| Compound | Symmetry | System | Functional | Result | expt. |
|---|---|---|---|---|---|
| CaLa2Ga6 | P6/mmm, hexagonal | - | r2SCAN meta-GGA | reflectivity (450 nm) 44 %; reflectivity (550 nm) 43 %; reflectivity (633 nm) 45 %; reflectivity (650 nm) 46 % | - |
| YbAgF4 | I4/mcm, tetragonal | - | r2SCAN meta-GGA | E_above_hull 0.0 meV atom⁻¹; atomisation energy per atom 4.54 eV atom⁻¹; density 7.09 g/cm3; ΔE_f with SOC -3.151 eV atom⁻¹ | - |
| NpRh3H | Pm-3m, cubic | - | r2SCAN meta-GGA | reflectance trough wavelength 480 nm; reflectivity at the dip 37 % | - |
| PbBeZn2Se4 | P3m1 | - | GLLB-SC | hole effective mass m_h* harmonically averaged over directions 0.481 m_e | - |
| PbS(0 1 1) surface | Pnma, orthorhombic | S termination above Pb, from the bulk band edges | HSE06 hybrid DFT | surface ionization energy 5.10 eV | PbS (Fm-3m): surface ionisation energy 5 eV (photoemission threshold) |
| TiIr3Al2 | P4/mmm, tetragonal | - | r2SCAN meta-GGA | Ti 3d PDOS at E_F (states/eV/Ti atom) 0.77; Ir 5d PDOS at E_F (states/eV/Ir atom) 0.25; Al 3p PDOS at E_F (states/eV/Al atom) 0.085 | - |
| BaPb2O2Te | P21/m, monoclinic | - | r2SCAN + spin-orbit coupling | r²SCAN energy gap with spin-orbit interaction 1.66 eV | - |
| Zr3Pt2Ni | P21/m, monoclinic | - | r2SCAN+rVV10 | DOS within ~0.4 eV of E_F 0.680 states/eV per atom | - |